Simulation summary

When orthorhombic BaSrZnAs2 [Cmc21] is calculated with r2SCAN + SOC (remark: The undoped crystal's own electrons and holes change the coefficient by 10 μV/K or more up to 10¹⁸ per cm³ at 900 K, and the second set's often at heavier doping and lower temperature too. Those values hang on the gap, and on giving electrons and holes the same relaxation time. r2SCAN usually makes a gap too narrow. HSE06 gives these bands a gap of 1.08 eV), the undoped thermopower at 600 K with ∇T along a is -203 μV K⁻¹, the undoped thermopower at 900 K with ∇T along a is -203 μV K⁻¹, the S_b (undoped, 600 K) is 79 μV K⁻¹, the S_b (undoped, 900 K) is 134 μV K⁻¹, the thermopower S (undoped, c direction, 600 K) is -330 μV K⁻¹ and the thermopower S (undoped, c direction, 900 K) is -164 μV K⁻¹.
When orthorhombic Rb3TlTe2 [Ibam] is calculated with r2SCAN+rVV10, the ΔH_f is -0.96 eV/atom.
We ran r2SCAN shifted to the HSE06 gap on monoclinic PaO(PO4) [C2/c] and found that its refractive index for 589 nm light polarised parallel to the b-axis is 1.73, its RI (589 nm, ⊥ bc plane) is 1.74 and its refractive index along the c axis at 589 nm is 1.86.
When tetragonal Ta4Ru2NiAl9 [P4mm] is calculated with BEEF-vdW, the ΔH_f is -0.25 eV/atom.
When monoclinic FeCoSi2 [Cm] is calculated with r2SCAN meta-GGA, the compression modulus is 235 GPa.
We ran r2SCAN+rVV10 on amorphous Al42Si36Hf22 oxynitride with 21% N (remark: a learned potential made the glass; this method failed its lab check; its conductivities tend to be low) and found that its thermal conductivity (Allen-Feldman, 100 K) is 0.379 W/m·K, its thermal conductivity (Allen-Feldman, 150 K) is 0.569 W/m·K, its thermal conductivity (Allen-Feldman, 200 K) is 0.714 W/m·K, its thermal conductivity (Allen-Feldman, 250 K) is 0.822 W/m·K, its thermal conductivity (Allen-Feldman, 400 K) is 1.01 W/m·K and its thermal conductivity (Allen-Feldman, 500 K) is 1.08 W/m·K.
When orthorhombic Na2InCrF8 [Cmmm] is calculated with r2SCAN+U, the site-projected magnetic moment of Cr is 2.38 μ_B.
When monoclinic La8FeCo2 [C2/m] is calculated with r2SCAN meta-GGA, the nearest-neighbour La–Co distance is 2.39 Å and the nearest-neighbour La–Fe distance is 2.63 Å.